With r2SCAN with HSE06 band edges, we obtain for H vacancy in MgSO4·H2O (C2/c) a ZPL of the conduction-band-to-defect transition (initial charge state 0) of 5.87 eV, a peak emission energy Eem for electron capture at charge 0 (if radiative) of 4.47 eV and a PL FWHM (300 K, electron capture, initial charge 0) of 0.94 eV.
With r2SCAN, we obtain for SnSrN (P4/nmm, #129) a 5s orbital population per Sn atom (occupied states) of 1.4, a tin 5s band centre (filled states only, Fermi level at zero) of -7.41 eV, a 5p orbital population per Sn atom (occupied states) of 2.3, a tin 5p band centre (filled states only, Fermi level at zero) of -3.58 eV, a 2p orbital population per N atom (occupied states) of 4.5 and a nitrogen 2p band centre (filled states only, Fermi level at zero) of -2.65 eV.
With r2SCAN+rVV10, we obtain for BiPCl (C2/m, #12) a valence-band density-of-states effective mass of 1.2 m_e, an effective density of states for holes at T = 300 K of 3.2e+19 per cm³ and an energy offset between the first and second valence bands of 0.40 eV.
Calculations on RhV3S6 (P-1) with r2SCAN yield a logarithmic volume derivative of the magnetic moment of 0.97 and a bulk modulus (K) of 80.4 GPa.